First-principles data

When a NNbO₃Zr(100) slab in P2₁, monoclinic is calculated with r²SCAN, the surface energy is 1.4 J/m2.
We ran r²SCAN+rVV10 on the (011) surface of Y2TeS2 in Immm and found that its surface energy is 0.5 J/m2.
When a B₆Co₁₉Pr₅(101̄0) slab in P6/mmm, hexagonal is calculated with r²SCAN, the surface energy is 2.0 J/m2.
We ran r²SCAN on an Al₄Ir₃Os(201) slab in P4/mmm, tetragonal and found that its surface energy is 2.5 J/m2.
When a Ga₃LiP₄Sn(112̄2) slab in P6₃mc, hexagonal is calculated with r²SCAN+rVV10 (remark: may be polar), the surface energy is 1.1 J/m2.
When a B2 CoZr(110) slab in Pm3̄m, cubic is calculated with r²SCAN, the surface energy is 2.0 J/m2.
When an AlCaY(413) slab in P6₃/mmc, hexagonal is calculated with r²SCAN, the surface energy is 0.9 J/m2.
When an ordered InSb₀.₅As₀.₅(113) slab in P4̄m2, tetragonal is calculated with r²SCAN+rVV10, the surface energy is 0.7 J/m2.